DFT results

r²SCAN run on orthorhombic Ba2Pt3Sn5 [Ibam], recoil-free γ-ray resonance absorption by tin-119 finished: average isomer shift relative to CaSnO3 or SnO2 = 1.99 mm/s
r²SCAN run on monoclinic Co3GaSn5 [C2/m], recoil-free γ-ray resonance absorption by tin-119 finished: average isomer shift relative to CaSnO3 or SnO2 = 2.22 mm/s
r²SCAN run on triclinic Sn2(SO4)3 [P-1], recoil-free γ-ray resonance absorption by tin-119 finished: average isomer shift relative to CaSnO3 or SnO2 = 2.04 mm/s
r²SCAN run on skutterudite Co2Sn3Se3, recoil-free γ-ray resonance absorption by tin-119 finished: average isomer shift relative to CaSnO3 or SnO2 = 2.35 mm/s